r2SCAN predicts that monoclinic Cu3Au2Ga2 in C2/m, #12 has a colour CIELAB (L*) of 86, a colour CIELAB (a*) of 1, a colour CIELAB (b*) of 6 and a colour CIELAB (C*) of 6.